Ca2ZrO4 (Pbam), (010) surface, 9.8 Å film by WC (remark: doubtful: it includes the strain energy of another functional's geometry) -> surface energy 1.27 J/m²